Task: estimate the HSE12s result for AlGa3PAs2Sb (P1).
Answer: theoretical E$_{g}$^dir 1.452 eV

Task: estimate the r2SCAN meta-GGA result for Sc$_{2}$ZrGa$_{2}$ (P4/mbm).
Answer: spectral reflectance R(λ) at 450 nm 41 %, spectral reflectance R(λ) at 550 nm 40 %, spectral reflectance R(λ) at 633 nm 49 % and spectral reflectance R(λ) at 650 nm 51 %

Task: estimate the SCAN0 result for Ga$_{3}$BP$_{4}$ (R3m).
Answer: theoretical E$_{gap}$ 2.47 eV

Q: What does HSE06 hybrid DFT give for CaPb$_{2}$BrCl$_{5}$ (Cm) (remark: doubtful: it includes the strain energy of another functional's geometry)?
A: The energy relative to the composition-weighted average of CaPb$_{2}$Br$_{6}$ and CaPb$_{2}$Cl$_{6}$ in their C2/m forms is 3.523 meV/atom.